DFT results

We ran DFT-r2SCAN on CeY3Rh4P4 (No. 5) (-1% biaxial strain in the (001) plane) and found that its longest Rh–neighbour distance in the first coordination sphere is 2.345 Å and its out-of-plane strain ε⊥ for the (001) orientation is 1.169 %.